First-principles data

crystal  space group  functional  result
Fe3B2  Immm  r2SCAN meta-GGA  magnetic moment at the B site -0.08 Bohr magnetons
CdAg2SiSeS3  Cm  DD-r2SCANH with spin-orbit coupling  calculated band gap 2.21 eV
Bi2PdK2  Cmcm  r2SCAN+rVV10  E above hull 0.0 meV per atom; E_coh 2.73 eV per atom; ρ 6.00 g cm⁻³; formation energy E_f calculated with spin–orbit coupling (SOC) -0.447 eV per atom
YSe(100) on top of Cu2ZnSiS4(010)  -  r2SCAN+rVV10  smallest cross-interface atomic separation 2.52 Å; interface dipole potential step ΔV -0.863 eV